We ran r²SCAN on AsGaSc₂ (Cmcm) and found that its unit cell volume (16 atoms) is 326.1 Å³ and its volume per atom is 20.38 Å³.
When Co₃Fe₄Ga (R3̄m) is calculated with r²SCAN, the unit cell volume (hexagonal axes) is 277.9 Å³, the number of atoms in the cell is 24 and the volume per atom is 11.58 Å³.
When ordered CdCl₁.₅Br₀.₅ (P3m1) is calculated with PET-MAD-S 1.6+D3(BJ) (machine-learned potential), the conventional cell volume (6 atoms) is 153.9 Å³ and the volume per atom is 25.64 Å³.
When Bi₁₆Ca₁₆Mg₇Mn (P1) is calculated with r2SCAN+rVV10, the volume of the conventional unit cell (Z = 1) is 1235 Å³ and the volume per atom is 30.87 Å³.
We ran PBE on TiWSi4 (F222) and found that its cell volume is 334.1 Å³ and its number of formula units Z is 4.
We ran PET-OMat-S (machine-learned potential) on CrTi5HfN7 (R3m) and found that its unit cell volume (hexagonal axes) is 411.4 Å³ and its number of formula units Z is 3.
When CaCo₂P₂ (I4/mmm) is calculated with r²SCAN, the volume of the unit cell is 140.5 Å³ and the number of formula units Z is 2.
We ran r²SCAN on B₆O₁₃Zn₄ (I4̄3m) and found that its cell volume V is 415.4 Å³ and its number of formula units Z is 2.
We ran PBEsol on Bi₂O₂Se (I4/mmm) and found that its volume of the unit cell (Z = 2) is 182.3 Å³ and its volume per atom is 18.23 Å³.
When F₉Hg₃MnRb (P6̄c2) is calculated with PBE+U, the cell volume V is 576.2 Å³ and the number of atoms in the cell is 28.
When CuAu-type In₀.₅Ga₀.₅P is calculated with PET-OMAD-S (machine-learned potential), the unit cell volume is 90.70 Å³ and the number of atoms in the cell is 4.
We ran r2SCAN+rVV10 on Cl₆ErKSn (P312) and found that its cell volume V (Z = 1) is 279.3 Å³ and its volume per atom is 31.03 Å³.
When Ba₂CuLiTe₄ (P4̄m2) is calculated with r2SCAN+rVV10, the conventional cell volume is 240.7 Å³ and the number of formula units Z is 1.
When Ag₂S (Cmcm) is calculated with PBEsol+U (remark: doubtful: it relaxed to a cell whose proportions differ from the given one's by over 8%), the unit cell volume (Z = 4) is 233.2 Å³.
We ran r2SCAN+rVV10 on Cl₅NbSTl₂ (I4mm) and found that its cell volume is 470.0 Å³ and its number of formula units Z is 2.
When zinc-blende ZnS (F-43m) is calculated with PBE, the volume of the unit cell is 161.4 Å³ and the number of formula units Z is 4.
We ran r2SCAN+rVV10 on Au₂Zr (I4/mmm) and found that its unit cell volume (6 atoms) is 111.1 Å³ and its volume per atom is 18.52 Å³.
When C₂GaGeNb₄ (P6̄m2) is calculated with r²SCAN, the unit cell volume (8 atoms) is 115.3 Å³.
We ran PBE on fcc H₂V and found that its cell volume V is 74.76 Å³, its number of atoms in the cell is 12 and its volume per atom is 6.230 Å³.
We ran PBEsol on IrNi₅ (Amm2) and found that its unit cell volume is 134.1 Å³, its number of atoms in the cell is 12 and its volume per atom is 11.17 Å³.
When CoNi₂RuSi₈ (R3̄m) is calculated with HISS, the unit cell volume (hexagonal axes) is 466.1 Å³, the number of atoms in the cell is 36 and the volume per atom is 12.95 Å³.
When TiMoP2 (P-6m2) is calculated with r2SCAN+rVV10, the volume of the conventional unit cell (4 atoms) is 58.76 Å³ and the volume per atom is 14.69 Å³.
When ordered CdS₀.₅Se₀.₅ (R3̄m) is calculated with rev-vdW-DF2, the unit cell volume (hexagonal axes) is 265.3 Å³ and the number of atoms in the cell is 12.
When ErNiSi₂Zn (Cmmm) is calculated with r²SCAN, the unit cell volume is 331.4 Å³ and the number of atoms in the cell is 20.